Ru7W(0001) surface in P-6m2, top layer 4 Ru, then WRu3 | DFT (r2SCAN) | E_vac − E_F 4.78 eV
MoN in P63/mmc, dilute V solute on Mo's site | DFT (r2SCAN) (remark: with a chemical potential of 0.0 eV for the replaced atom) | heat of solution with respect to the pure elemental solute -1.97 eV
N4P2Zn in R-3 | r2SCAN shifted to the HSE06 gap | ordinary index n_o at 589 nm (E ⊥ c) 2.05 | n_c(589 nm) 2.08
CoGeIrTi in I-4m2, +2% uniaxial strain along [001] | DFT (LDA) | strain energy 4.175 meV per atom | tension-positive uniaxial stress 5.261 GPa
IrNbP in P-62m | DFT (r2SCAN) | interband imaginary permittivity ε″ at 0.5 eV 66 | interband imaginary permittivity ε″ at 0.75 eV 49 | interband imaginary permittivity ε″ at 1 eV 30 | interband imaginary permittivity ε″ at 1.25 eV 24 | interband imaginary permittivity ε″ at 1.5 eV 29 | interband imaginary permittivity ε″ at 2 eV 31
amorphous Hf50Al39Si11 oxynitride with 13% N | r2SCAN+rVV10 (remark: a learned potential made the glass; this method failed its lab check; its conductivities tend to be low) | thermal conductivity (Allen-Feldman, 100 K) 0.356 W m⁻¹ K⁻¹ | thermal conductivity (Allen-Feldman, 150 K) 0.519 W m⁻¹ K⁻¹ | thermal conductivity (Allen-Feldman, 200 K) 0.648 W m⁻¹ K⁻¹ | thermal conductivity (Allen-Feldman, 250 K) 0.745 W m⁻¹ K⁻¹ | thermal conductivity (Allen-Feldman, 400 K) 0.911 W m⁻¹ K⁻¹ | thermal conductivity (Allen-Feldman, 500 K) 0.965 W m⁻¹ K⁻¹
InLaO6Te(11-22) surface in P312, top layer O, then O | DFT (r2SCAN) | surface energy 1.10 J m⁻²
Mg2In5 in C2/c | DFT (r2SCAN) | mean atomic volume 24.5 Å^3/atom